Simulation summary

## tetragonal Ni3PtSi2 (space group No. 99)
HSE06 results
theoretical E_gap: 0.00 eV

## orthorhombic Ag2GeTe3 (space group No. 36)
PBE0 results
theoretical E_gap: 1.28 eV
lab value: Ag2GeTe3 (phase not stated): band gap = 0.25 eV (existence of the compound disputed)

## triclinic Zn16Ge8Si7CN32 (space group No. 1)
r²SCANh results
theoretical E_gap: 3.98 eV

## monoclinic NaNdPdO3 (space group No. 12)
GW (G0W0 from r²SCAN) results
remark: 4f levels left out
theoretical E_gap: 2.29 eV